Calculated properties

| compound | symmetry | system | functional | result |
|---|---|---|---|---|
| Rb4OCl | C2/c | - | r2SCAN+rVV10 | hull distance 58 meV atom⁻¹; E_coh per atom 2.52 eV per atom; Fermi-level density of states 0.25 per eV per atom; unrenormalized Sommerfeld coefficient γ0 3.54 mJ/(mol K²); ρ 2.53 g/cm^3 |
| Nb2Co3Zn2 (0001) surface | R-3m | 6.3 Å slab | PBEsol+DMFT | γ 8.120 mJ/(mol K²) |
| PaSbO5 | C2/c | - | r2SCAN, harmonic | ratio of the frequencies just above and just below the lowest phonon gap in r2SCAN (1 for a gapless spectrum) 1.03; vibrational zero-point energy at the r²SCAN level 66.0 meV atom⁻¹; vib. entropy (298 K, r2SCAN) 140.0 J/(mol K) |
| Sc3GaS | Pnma | - | r2SCAN | hull distance 24 meV atom⁻¹; E_coh per atom 4.73 eV per atom; Fermi-level density of states 0.51 per eV per atom; unrenormalized Sommerfeld coefficient γ0 5.95 mJ/(mol K²); ρ 3.96 g/cm^3 |
| TlAg2GaSe4 | I-4 | - | r2SCAN+rVV10, harmonic | ratio of the frequencies just above and just below the lowest phonon gap in r2SCAN (1 for a gapless spectrum) 1.08; vibrational zero-point energy at the r²SCAN level 22.9 meV atom⁻¹; vib. entropy (298 K, r2SCAN) 356.0 J/(mol K) |
| Hf2WFe5B2 | P4/mbm | - | r2SCAN | hull distance 160 meV atom⁻¹; E_coh per atom 5.88 eV per atom; Fermi-level density of states 0.09 per eV per atom; unrenormalized Sommerfeld coefficient γ0 2.2 mJ/(mol K²); ρ 12.17 g/cm^3; formation energy E_f calculated with spin–orbit coupling (SOC) -0.243 eV per atom |
| Sr2PtIrN2 | Pmmm | - | r2SCAN | hull distance 0.0 meV atom⁻¹; E_coh per atom 5.11 eV per atom; Fermi-level density of states 0.28 per eV per atom; unrenormalized Sommerfeld coefficient γ0 4.02 mJ/(mol K²); ρ 8.75 g/cm^3; formation energy E_f calculated with spin–orbit coupling (SOC) -0.764 eV per atom |
| HfZrCN | P4/mmm | - | PBEsol | lowest optical phonon frequency at Γ (imaginary shown as negative) 187.2 cm-1; mean linear expansion coefficient α at 300 K 5.804 ×10⁻⁶ K⁻¹; linear thermal expansivity normal to the c-axis at 300 K 5.984 ×10⁻⁶ K⁻¹; CTE ∥ c at 300 K 5.444 ×10⁻⁶ K⁻¹; mean Gruneisen parameter ⟨γ⟩ (300 K) 1.725; Cp at 300 K 77.76 J/(mol K) |